Computed values

Task: estimate the r²SCAN+rVV10 result for K₂S₃ (dipotassium trisulfide) [Cmc2₁].
Answer: K 3p orbital occupancy per atom 6.0, occupied K 3p band centre relative to the VBM -13.61 eV, S 3p orbital occupancy per atom 4.6 and occupied S 3p band centre relative to the VBM -2.85 eV

Q: What does r2SCAN give for BaZn2(AsO4)2 [R-3]?
A: The Ba 5p orbital occupancy per atom is 6.0, the occupied Ba 5p band centre relative to the VBM is -10.40 eV, the Zn 3d orbital occupancy per atom is 9.9, the occupied Zn 3d band centre relative to the VBM is -3.98 eV, the As 4s orbital occupancy per atom is 0.5 and the occupied As 4s band centre relative to the VBM is -8.50 eV.

Task: estimate the r²SCAN+rVV10 result for K₅CuO₂S [P4/mmm].
Answer: S 3p orbital occupancy per atom 5.4 and occupied S 3p band centre relative to the VBM -1.53 eV

Task: estimate the r2SCAN result for Zr₄InAsN₂ [P-6m2].
Answer: As 4s orbital occupancy per atom 1.5, occupied As 4s band centre relative to E_F -11.56 eV, As 4p orbital occupancy per atom 3.7, occupied As 4p band centre relative to E_F -3.47 eV, N 2p orbital occupancy per atom 4.0 and occupied N 2p band centre relative to E_F -5.38 eV

Task: estimate the r2SCAN result for AgTi2S4 [Fd-3m].
Answer: Ag 4d orbital occupancy per atom 9.7, occupied Ag 4d band centre relative to E_F -4.42 eV, Ti 3d orbital occupancy per atom 2.6, occupied Ti 3d band centre relative to E_F -3.39 eV, S 3p orbital occupancy per atom 4.7 and occupied S 3p band centre relative to E_F -3.97 eV

Task: estimate the r2SCAN result for NiScIO₆ [P-31c].
Answer: O 2p orbital occupancy per atom 5.0 and occupied O 2p band centre relative to the VBM -2.91 eV

Q: What does r2SCAN give for KNa2MgH5 [Immm]?
A: The K 3p orbital occupancy per atom is 6.0, the occupied K 3p band centre relative to the VBM is -13.29 eV, the H 1s orbital occupancy per atom is 1.6 and the occupied H 1s band centre relative to the VBM is -1.69 eV.

Q: What does r²SCAN+rVV10 give for γ-NaAsSe₂?
A: The As 4s orbital occupancy per atom is 1.8, the occupied As 4s band centre relative to the VBM is -10.25 eV, the As 4p orbital occupancy per atom is 2.8, the Se 4p orbital occupancy per atom is 4.6 and the occupied Se 4p band centre relative to the VBM is -1.97 eV.

Task: estimate the r2SCAN result for LaCu₃Si [I4mm].
Answer: Si 3p orbital occupancy per atom 3.4 and occupied Si 3p band centre relative to E_F -2.97 eV

Task: estimate the r2SCAN result for Ag₆Au₅Zn [Immm].
Answer: Ag 4d orbital occupancy per atom 9.9, occupied Ag 4d band centre relative to E_F -4.77 eV, Au 5d orbital occupancy per atom 9.8, occupied Au 5d band centre relative to E_F -4.41 eV, Zn 3d orbital occupancy per atom 10 and occupied Zn 3d band centre relative to E_F -7.70 eV

Q: What does r²SCAN+rVV10 give for C₆O₂F₄ (tetrafluorobenzoquinone) [P2₁/c]?
A: The C 2p orbital occupancy per atom is 2.1, the occupied C 2p band centre relative to the VBM is -5.78 eV, the O 2p orbital occupancy per atom is 4.5, the occupied O 2p band centre relative to the VBM is -3.22 eV, the F 2p orbital occupancy per atom is 5.2 and the occupied F 2p band centre relative to the VBM is -5.71 eV.

Q: What does r²SCAN+rVV10 give for CsRbAuBr [R3m]?
A: The Cs 5p orbital occupancy per atom is 6.0, the occupied Cs 5p band centre relative to the VBM is -7.38 eV, the Rb 4p orbital occupancy per atom is 6.0, the occupied Rb 4p band centre relative to the VBM is -9.80 eV, the Au 5d orbital occupancy per atom is 10 and the occupied Au 5d band centre relative to the VBM is -1.09 eV.